Computed values

Crystal, Symmetry, System, Method, Remark, Result
sinoite (Si2ON2), -, scandium atom occupying a silicon lattice site, hybrid DFT (HSE06), further charges may be stable, FWHM at 300 K of the luminescence from electron capture by a centre of charge 0 0.78 eV
BaTi5O11, P21/c, "N on O's site, site 4e at 0.48 0.24 0.24", r²SCAN with HSE06 band edges, further charges may be stable, FWHM at 300 K of the luminescence from electron capture by a centre of charge 0 0.70 eV
monoclinic HfO2, "P2_1/c, no. 14", cerium atom occupying a hafnium lattice site, r²SCAN with HSE06 band edges, further charges may be stable, FWHM at 300 K of the luminescence from hole capture by a centre of charge -1 0.65 eV
Cu2BeSnSe4, I-4, "Sn on Cu's site, site 2c at 0 0.5 0.25", r²SCAN with HSE06 band edges, further charges may be stable, FWHM at 300 K of the luminescence from electron capture by a centre of charge +2 0.32 eV
ZnMgSe2, "P-4m2, no. 115", iron atom occupying a magnesium lattice site, hybrid DFT (HSE06), -, FWHM at 300 K of the luminescence from electron capture by a centre of charge +1 0.32 eV
Cd5SeS4, R3m, "Fe on Cd's site, site 3a at 0 0 0", r²SCAN+rVV10 with HSE06 band edges, -, FWHM at 300 K of the luminescence from hole capture by a centre of charge 0 0.28 eV
HgBaSe2, "Pmc2_1, no. 26", "mercury on the selenium site, site 2a at 0 0.23 0.62", r²SCAN+rVV10 with HSE06 band edges, -, FWHM at 300 K of the luminescence from hole capture by a centre of charge 0 0.30 eV
SrSeO4, P21/c, "O vacancy, site 4e at 0.41 0.22 0.12", r²SCAN with HSE06 band edges, further charges may be stable, FWHM at 300 K of the luminescence from electron capture by a centre of charge +1 0.70 eV
TmRbP4O12, "P2_1/c, no. 14", "vacancy on the oxygen sublattice, site 4e at 0.16 0.71 0.1", r²SCAN with HSE06 band edges, -, FWHM at 300 K of the luminescence from electron capture by a centre of charge +1 0.99 eV
rutile SnO2, P42/mnm, Au on Sn's site, hybrid DFT (HSE06), further charges may be stable, FWHM at 300 K of the luminescence from hole capture by a centre of charge 0 0.68 eV
Al2CaSiO6, "Cc, no. 9", "nitrogen atom occupying an oxygen lattice site, site 4a at 0.4 0.09 0.63", r²SCAN with HSE06 band edges, further charges may be stable, FWHM at 300 K of the luminescence from electron capture by a centre of charge 0 0.84 eV
triclinic V2Mg2O7, -, "fluorine atom occupying an oxygen lattice site, site 2i at 0.13 0.46 0.79", r²SCAN with HSE06 band edges, -, FWHM at 300 K of the luminescence from hole capture by a centre of charge 0 0.70 eV